{"formula": "CdSnP₂(100)/CuAlTe₂(001) stack, coincidence cell 2", "xc": "r²SCAN+rVV10", "work of separation [J m-2]": 1.95, "d_min across the interface [Å]": 2.23, "interface dipole [eV]": -0.89}
{"formula": "LiNbO₂(0001)/SrZrN₂(101̄4) stack", "xc": "r²SCAN+rVV10", "work of separation [J m-2]": 1.56, "minimum atom–atom distance between film and substrate [Å]": 1.90, "interface dipole [eV]": -1.21}
{"formula": "tetragonal BaTiO₃(100)/Pb₂ZrTiO₆(110) [perovskite (100)] stack", "xc": "r²SCAN+rVV10", "work of separation [J m-2]": 2.59, "minimum atom–atom distance between film and substrate [Å]": 1.98, "interface dipole [eV]": -2.46}
{"formula": "BaF₂(110)/KCl(110) stack, coincidence cell 2", "xc": "r²SCAN+rVV10", "work of separation [J m-2]": 0.569, "minimum atom–atom distance between film and substrate [Å]": 2.71, "interface dipole [eV]": -0.909}